DFT results

[DFT-r2SCAN] Ti6VBi2 (#189): Ti 3d contribution to N(E_F) in states per eV per Ti atom = 1.00, V 3d contribution to N(E_F) in states per eV per V atom = 0.66, Bi 6s contribution to N(E_F) in states per eV per Bi atom = 0.006, Bi 6p contribution to N(E_F) in states per eV per Bi atom = 0.12
[DFT-r2SCAN] LaCu5Ga2 (#71): La 5d contribution to N(E_F) in states per eV per La atom = 0.72, La 4f contribution to N(E_F) in states per eV per La atom = 0.096, Cu 3d contribution to N(E_F) in states per eV per Cu atom = 0.12, Ga 4s contribution to N(E_F) in states per eV per Ga atom = 0.054, Ga 4p contribution to N(E_F) in states per eV per Ga atom = 0.62
[DFT-r2SCAN] VRu (#51): V 3d contribution to N(E_F) in states per eV per V atom = 0.52, Ru 4d contribution to N(E_F) in states per eV per Ru atom = 0.24
[DFT-r2SCAN] Sc2Hf6Zr (#12): Sc 3d contribution to N(E_F) in states per eV per Sc atom = 0.73, Hf 5d contribution to N(E_F) in states per eV per Hf atom = 0.66, Zr 4d contribution to N(E_F) in states per eV per Zr atom = 0.95
[DFT-r2SCAN] YIrZn (#63): Y 4d contribution to N(E_F) in states per eV per Y atom = 0.62, Ir 5d contribution to N(E_F) in states per eV per Ir atom = 0.31, Zn 3d contribution to N(E_F) in states per eV per Zn atom = 0.014
[r2SCAN+rVV10] NaSrAg2Te4 (#107): Ag 4d contribution to N(E_F) in states per eV per Ag atom = 0.066, Sr 4d contribution to N(E_F) in states per eV per Sr atom = 0.034, Te 5s contribution to N(E_F) in states per eV per Te atom = 0.012, Te 5p contribution to N(E_F) in states per eV per Te atom = 0.34
[DFT-r2SCAN] Sc3AlN2 (P63/mmc): Sc 3d contribution to N(E_F) in states per eV per Sc atom = 0.53, Al 3p contribution to N(E_F) in states per eV per Al atom = 0.32, N 2p contribution to N(E_F) in states per eV per N atom = 0.024
[DFT-r2SCAN] Sr2RhPd3As4 (P-4m2): Sr 4d contribution to N(E_F) in states per eV per Sr atom = 0.37, Rh 4d contribution to N(E_F) in states per eV per Rh atom = 1.28, Pd 4d contribution to N(E_F) in states per eV per Pd atom = 0.38, As 4s contribution to N(E_F) in states per eV per As atom = 0.053, As 4p contribution to N(E_F) in states per eV per As atom = 0.54
[DFT-r2SCAN] MnRu3Si2 (#123): Mn 3d contribution to N(E_F) in states per eV per Mn atom = 0.53, Ru 4d contribution to N(E_F) in states per eV per Ru atom = 0.51, Si 3p contribution to N(E_F) in states per eV per Si atom = 0.10
[DFT-r2SCAN] SrNi4Si2 (#140): Sr 4d contribution to N(E_F) in states per eV per Sr atom = 0.30, Ni 3d contribution to N(E_F) in states per eV per Ni atom = 0.59, Si 3p contribution to N(E_F) in states per eV per Si atom = 0.38
[DFT-r2SCAN] VPt12Zn3 (#123): V 3d contribution to N(E_F) in states per eV per V atom = 1.44, Pt 5d contribution to N(E_F) in states per eV per Pt atom = 0.82, Zn 3d contribution to N(E_F) in states per eV per Zn atom = 0.014
[DFT-r2SCAN] Ru2WAl (#123): Ru 4d contribution to N(E_F) in states per eV per Ru atom = 0.47, W 5d contribution to N(E_F) in states per eV per W atom = 0.96, Al 3p contribution to N(E_F) in states per eV per Al atom = 0.056
[DFT-r2SCAN] Zr3InN (#12): Zr 4d contribution to N(E_F) in states per eV per Zr atom = 0.52, In 5s contribution to N(E_F) in states per eV per In atom = 0.021, In 5p contribution to N(E_F) in states per eV per In atom = 0.15, N 2p contribution to N(E_F) in states per eV per N atom = 0.055
[DFT-r2SCAN] Zr2CuP (#38): Zr 4d contribution to N(E_F) in states per eV per Zr atom = 0.85, Cu 3d contribution to N(E_F) in states per eV per Cu atom = 0.14, P 3p contribution to N(E_F) in states per eV per P atom = 0.048
[DFT-r2SCAN] Ca3Mg2 (#127): Ca 3d contribution to N(E_F) in states per eV per Ca atom = 0.83
[DFT-r2SCAN] Eu(SO4)Cl (P21/c): Eu 5d contribution to N(E_F) in states per eV per Eu atom = 0.017, Eu 4f contribution to N(E_F) in states per eV per Eu atom = 2.26, S 3p contribution to N(E_F) in states per eV per S atom = 0.002, Cl 3p contribution to N(E_F) in states per eV per Cl atom = 0.49, O 2p contribution to N(E_F) in states per eV per O atom = 0.053
[DFT-r2SCAN] MgCo6As2P2 (#38): Co 3d contribution to N(E_F) in states per eV per Co atom = 0.51, As 4s contribution to N(E_F) in states per eV per As atom = 0.017, As 4p contribution to N(E_F) in states per eV per As atom = 0.17, P 3p contribution to N(E_F) in states per eV per P atom = 0.14
[DFT-r2SCAN] V9Ga2Sn (Pmmm): V 3d contribution to N(E_F) in states per eV per V atom = 1.01, Ga 4s contribution to N(E_F) in states per eV per Ga atom = 0.014, Ga 4p contribution to N(E_F) in states per eV per Ga atom = 0.21, Sn 5s contribution to N(E_F) in states per eV per Sn atom = 0.013, Sn 5p contribution to N(E_F) in states per eV per Sn atom = 0.16
[DFT-r2SCAN] Sr5Pd2Au2 (#64): Sr 4d contribution to N(E_F) in states per eV per Sr atom = 0.50, Pd 4d contribution to N(E_F) in states per eV per Pd atom = 0.085, Au 5d contribution to N(E_F) in states per eV per Au atom = 0.024
[DFT-r2SCAN] La4Ag3Sn (I4/mmm): La 5d contribution to N(E_F) in states per eV per La atom = 1.33, La 4f contribution to N(E_F) in states per eV per La atom = 0.089, Ag 4d contribution to N(E_F) in states per eV per Ag atom = 0.079, Sn 5s contribution to N(E_F) in states per eV per Sn atom = 0.021, Sn 5p contribution to N(E_F) in states per eV per Sn atom = 0.34
[r2SCAN+rVV10] La2AgGeSe5 (Cmc21): Ag 4d contribution to N(E_F) in states per eV per Ag atom = 0.002, La 5d contribution to N(E_F) in states per eV per La atom = 0.020, La 4f contribution to N(E_F) in states per eV per La atom = 0.010, Ge 4s contribution to N(E_F) in states per eV per Ge atom = 0.11, Ge 4p contribution to N(E_F) in states per eV per Ge atom = 0.038, Se 4p contribution to N(E_F) in states per eV per Se atom = 0.039
[DFT-r2SCAN] Mn7GaN2 (#123): Mn 3d contribution to N(E_F) in states per eV per Mn atom = 0.53, Ga 4s contribution to N(E_F) in states per eV per Ga atom = 0.033, Ga 4p contribution to N(E_F) in states per eV per Ga atom = 0.26, N 2p contribution to N(E_F) in states per eV per N atom = 0.058
[DFT-r2SCAN] La2TiRh3As4 (#115): La 5d contribution to N(E_F) in states per eV per La atom = 0.23, La 4f contribution to N(E_F) in states per eV per La atom = 0.043, Ti 3d contribution to N(E_F) in states per eV per Ti atom = 0.61, Rh 4d contribution to N(E_F) in states per eV per Rh atom = 0.32, As 4s contribution to N(E_F) in states per eV per As atom = 0.030, As 4p contribution to N(E_F) in states per eV per As atom = 0.12
[DFT-r2SCAN] YMgNi2 (#38): Y 4d contribution to N(E_F) in states per eV per Y atom = 0.47, Ni 3d contribution to N(E_F) in states per eV per Ni atom = 0.54